First-principles data

We ran phonons at Γ and the response to a field (r²SCAN) on ordered Sn0.5Ge0.5O2 [P2/c, no. 13] (temperature: 300, bands: hse06, carriers: electrons, doping: 19) and found that its zero-frequency dielectric constant ε(0) given to AMSET is 12.8 and its ħω_po is 72 meV.
We ran phonons at Γ and the response to a field (r²SCAN) on PbK [I4_1/acd, no. 142] and found that its zero-frequency dielectric constant ε(0) given to AMSET is 16.7 and its ħω_po is 11 meV.
We ran phonons at Γ and the response to a field (r²SCAN+rVV10) on 1T-SnSe2 [P-3m1] (temperature: 600, bands: hse06, carriers: electrons, doping: 19) and found that its zero-frequency dielectric constant ε(0) given to AMSET is 16.6 and its ħω_po is 27 meV.
When AlKH2 [Cmcm, no. 63] is calculated with phonons at Γ and the response to a field (r²SCAN), the zero-frequency dielectric constant ε(0) given to AMSET is 8.0 and the ħω_po is 32 meV.
We ran phonons at Γ and the response to a field (r²SCAN) on MgCdZn2O4 [Pc] (temperature: 900, bands: hse06, carriers: electrons, doping: 19) and found that its zero-frequency dielectric constant ε(0) given to AMSET is 8.4 and its ħω_po is 67 meV.
We ran phonons at Γ and the response to a field (r²SCAN) on HgBeSe2 [I-42d] (temperature: 300, bands: hse06, carriers: electrons, doping: 19) and found that its zero-frequency dielectric constant ε(0) given to AMSET is 15.5 and its ħω_po is 16 meV.
We ran phonons at Γ and the response to a field (r²SCAN) on wurtsalt ZnZrN2 [P3m1] and found that its zero-frequency dielectric constant ε(0) given to AMSET is 36.6 and its ħω_po is 77 meV.
We ran phonons at Γ and the response to a field (r²SCAN) on Lu2UO6 [P321] (temperature: 900, bands: hse06, carriers: electrons, doping: 19) and found that its zero-frequency dielectric constant ε(0) given to AMSET is 14.0 and its ħω_po is 60 meV.
When Cd3SeS2 [Fdd2, no. 43] is calculated with phonons at Γ and the response to a field (r²SCAN+rVV10), the zero-frequency dielectric constant ε(0) given to AMSET is 9.3 and the ħω_po is 33 meV.
When Ga2ZnSiSb4 [I-42m, no. 121] (temperature: 600, bands: hse06, carriers: electrons, doping: 19) is calculated with phonons at Γ and the response to a field (r²SCAN+rVV10), the zero-frequency dielectric constant ε(0) given to AMSET is 15.6 and the ħω_po is 25 meV.